Calculated properties

r2SCAN+rVV10 gives ZnGa(CN₂)N (P6₃mc) a unit cell volume (Z = 2) of 119.6 Å³. r2SCAN+rVV10 predicts that KInS₂ (C2/c) has a unit-cell volume of 1774 Å³ and a number of atoms in the cell of 64. PW91 gives BaPbAsI (Pmm2) a conventional cell volume (Z = 1) of 204.1 Å³. GGA-PBE gives bcc Fe (Im-3m) a cell volume V (2 atoms) of 22.84 Å³. AM05 predicts that rock-salt ScN has a volume of the conventional unit cell (Z = 4) of 89.36 Å³ and a volume per atom of 11.17 Å³. r²SCAN predicts that AmO₂ (I4₁/amd) has a volume of the conventional unit cell (12 atoms) of 203.9 Å³. HSE predicts that Hg4Se2STe (Amm2) has a conventional cell volume (16 atoms) of 480.4 Å³. r²SCAN predicts that Nb₂Zn₁₇ (R3̄m) has a cell volume V (hexagonal axes, Z = 3) of 813.4 Å³. r²SCAN gives RePt₈ (I4/mmm) a unit cell volume of 273.5 Å³ and a number of formula units Z of 2. r²SCAN gives MgHfZrPd (P4mm) a cell volume (Z = 1) of 79.69 Å³. r²SCAN predicts that Ti2Pd2GaAl (P-6m2) has a cell volume V of 91.74 Å³ and a number of atoms in the cell of 6. GGA-PBEsol predicts that MgHgS₂ (P4̄m2) has a volume of the conventional unit cell of 95.65 Å³ and a number of formula units Z of 1.